Simulation summary

Ti6Zn2C [P-62m] by DFT-PBEsol → second-order elastic constant C33 247.5 GPa, second-order elastic constant C44 63.70 GPa, ν_H 0.292, speed of sound (longitudinal, polycrystalline) 6.452 km/s, isotropic aggregate V_S 3.496 km/s, Debye temperature Θ_D from the average sound velocity 478.0 K
Ru₂ZrSi₂ [I4/mmm] by DFT-PBEsol → second-order elastic constant C33 314.0 GPa, second-order elastic constant C44 73.69 GPa, ν_H 0.318, speed of sound (longitudinal, polycrystalline) 6.452 km/s, isotropic aggregate V_S 3.333 km/s, Debye temperature Θ_D from the average sound velocity 447.4 K
Ta₄BaO₆ [P4/mmm] by DFT-PBEsol → second-order elastic constant C33 342.3 GPa, second-order elastic constant C44 106.3 GPa, ν_H 0.251, speed of sound (longitudinal, polycrystalline) 5.947 km/s, isotropic aggregate V_S 3.431 km/s, Debye temperature Θ_D from the average sound velocity 484.1 K
HgK₂SiSe₄ [I4̄2m] by DFT-HSE06 → second-order elastic constant C33 75.13 GPa, second-order elastic constant C44 6.39 GPa, ν_H 0.292, speed of sound (longitudinal, polycrystalline) 2.803 km/s, isotropic aggregate V_S 1.519 km/s, Debye temperature Θ_D from the average sound velocity 166.0 K
γ-copper(I) iodide [F4̄3m] by HSE06+D3 → second-order elastic constant C33 56.5 GPa, second-order elastic constant C44 21.2 GPa, second-order elastic constant C66 21.2 GPa; vs observed: C44 18.2 GPa (sphalerite)
Ag₂Mg₂Sr₃P₄ [P3̄m1] by DFT-PBEsol → second-order elastic constant C33 89.27 GPa, second-order elastic constant C44 40.44 GPa, ν_H 0.226, speed of sound (longitudinal, polycrystalline) 5.179 km/s, isotropic aggregate V_S 3.082 km/s, Debye temperature Θ_D from the average sound velocity 358.8 K
SnZnK₂Se₄ [I4̄2m] by DFT-r2SCAN → second-order elastic constant C33 79.72 GPa, second-order elastic constant C44 12.96 GPa, ν_H 0.240, speed of sound (longitudinal, polycrystalline) 3.248 km/s, isotropic aggregate V_S 1.900 km/s, Debye temperature Θ_D from the average sound velocity 208.0 K
PbNi₆Ti [P4/mmm] by DFT-HSE06 → second-order elastic constant C33 257.8 GPa, second-order elastic constant C44 98.66 GPa, ν_H 0.297, speed of sound (longitudinal, polycrystalline) 5.362 km/s, isotropic aggregate V_S 2.881 km/s, Debye temperature Θ_D from the average sound velocity 414.9 K
antifluorite beryllium carbide by vdW-DF-cx → second-order elastic constant C33 567 GPa, second-order elastic constant C44 204 GPa, second-order elastic constant C66 204 GPa
GaB₃N₃As [P3m1] by DFT-PBEsol → second-order elastic constant C33 589.0 GPa, second-order elastic constant C44 124.3 GPa, ν_H 0.277, Vickers hardness H_V from an empirical formula 17.12 GPa, speed of sound (longitudinal, polycrystalline) 8.563 km/s, isotropic aggregate V_S 4.757 km/s
GeSi₃ [P4̄m2] by DFT-PBEsol → second-order elastic constant C33 145.9 GPa, second-order elastic constant C44 71.53 GPa, ν_H 0.224, Vickers hardness H_V from an empirical formula 8.944 GPa, speed of sound (longitudinal, polycrystalline) 7.265 km/s, isotropic aggregate V_S 4.333 km/s
orthorhombic dinickel silicide by OFR2 → second-order elastic constant C33 360 GPa, second-order elastic constant C44 59.2 GPa, second-order elastic constant C66 72.8 GPa